Task: estimate the HSE06 result for BiFeSbO6 (P312).
Answer: calculated E_gap 0.00 eV

Task: estimate the r²SCAN+D3(BJ) result for carbon diselenide (CSe2) (P42/mnm) (remark: doubtful).
Answer: effective mass of electrons 1.07 m_0

Task: estimate the r2SCAN result for the 99Ru Mössbauer spectrum of Ba10MnRu4O20 (I4/mmm).
Answer: mean isomer shift δ with respect to metallic ruthenium -0.34 mm/s

Task: estimate the r2SCAN result for the YPd2Si(211) surface (Pnma).
Answer: γ_surf 1.43 J/m^2

Q: What does r²SCAN with the coupling to phonons give for Zr4RhN2 (I4/mmm) (spin-orbit: if heavy)?
A: The γ (r2SCAN, with SOC correction if any) is 18.45 mJ/(mol K²).

Task: estimate the r²SCAN+U shifted to the HSE06 gap result for FeV3Sb2(PO4)6 (P1).
Answer: calculated absorption onset relative to the band gap 0.07 eV, direct-transition absorption onset at α = 10 × 10⁴ cm⁻¹ 4.71 eV, α at 589 nm (direct transitions only) 0.00 per μm and photovoltaic efficiency limit of a 0.5 μm film from direct optical transitions 9.5 %

Q: What does r2SCAN give for Sc4PdCuGa2 (R-3m)?
A: The elastic modulus c11 is 162 GPa, the elastic modulus c12 is 71.3 GPa, the elastic modulus c13 is 57.1 GPa, the elastic modulus c33 is 177 GPa, the elastic modulus c44 is 33.5 GPa and the elastic modulus c14 is -19.2 GPa.

Q: What does r²SCAN+rVV10 give for TlTaPS5 (C2/m)?
A: The energy above hull (E_hull) is 13 meV per atom, the cohesive energy of the solid is 4.40 eV per atom, the density is 4.93 g/cm^3 and the formation enthalpy with spin-orbit coupling is -0.679 eV per atom.

Task: estimate the r²SCAN with spin–orbit coupling result for holes in PbTaF7 (P21/m).
Answer: thermoelectric power at 300 K and a carrier density of 1e+18 cm⁻³ 663 μV K⁻¹, thermoelectric power at 300 K and a carrier density of 1e+19 cm⁻³ 464 μV K⁻¹, thermoelectric power at 300 K and a carrier density of 1e+20 cm⁻³ 268 μV K⁻¹ and thermoelectric power at 300 K and a carrier density of 1e+21 cm⁻³ 89 μV K⁻¹

Q: What does r2SCAN give for Hf2PdCu (P4/mmm)?
A: The mean atoms-in-molecules (AIM) basin volume for Hf is 14.8 Å3, the mean atoms-in-molecules (AIM) basin volume for Pd is 21.9 Å3 and the mean atoms-in-molecules (AIM) basin volume for Cu is 18.0 Å3.

Q: What does r2SCAN give for 3R-calcium disilicide (R-3m)?
A: The one-dimensional rms displacement of Ca atoms at 298 K is 0.090 angstrom and the one-dimensional rms displacement of Si atoms at 298 K is 0.082 angstrom.

Q: What does r²SCAN+U and HSE06 give for RbMoO(PO4)Cl (P4/nmm)?
A: The low-frequency dielectric constant is 7.8.